Calculated properties

We ran DFT (LDA) on vacancy-ordered double perovskite Rb2PtBr6 (Fm-3m) and found that its unit-cell volume (36 atoms) is 1027 Å³.
When tetragonal Al1 La1 N2 (I-42d, #122) is calculated with r²SCAN+rVV10, the unit cell volume is 223.4 Å³ and the number of atoms in the cell is 16.
We ran HSE06+D3 on RbPO3 (Pna21) and found that its unit-cell volume (Z = 4) is 345.6 Å³.
We ran r²SCAN+rVV10 on SrMnAsF (P4/nmm) and found that its volume of the unit cell is 152.5 Å³ and its number of atoms in the cell is 8.
When Ag3Au3Cu (Imm2) is calculated with PET-OMat-S (machine-learned potential), the cell volume (Z = 2) is 238.6 Å³.
We ran r²SCAN+rVV10 on tetragonal As2 Mo2 Ta2 V2 W1 (I4/mmm, #139) and found that its conventional cell volume is 282.1 Å³ and its number of formula units Z is 2.
When zinc blende ScP is calculated with r²SCAN+rVV10, the unit cell volume (8 atoms) is 205.8 Å³.
We ran Hartree-Fock+SOC on rock-salt SnSe (Fm-3m) and found that its cell volume is 253.7 Å³ and its number of atoms in the cell is 8.
We ran DFT-PBEsol on tetragonal Ag4 Au1 (I4/m, #87) and found that its cell volume is 167.1 Å³, its number of formula units Z is 2 and its volume per atom is 16.71 Å³.
When tetragonal Hg1 Pb4 S3 Se2 (I4mm, #107) is calculated with DFT-r2SCAN, the unit cell volume is 535.1 Å³ and the number of formula units Z is 2.
We ran DFT-r2SCAN on trigonal Cd2 S1 Se2 Sn1 (P3m1, #156) and found that its unit cell volume (Z = 1) is 140.7 Å³.
We ran DFT-r2SCAN on tetragonal Au3 Ge1 Sr1 (P4/nmm, #129) and found that its conventional cell volume (Z = 2) is 221.4 Å³.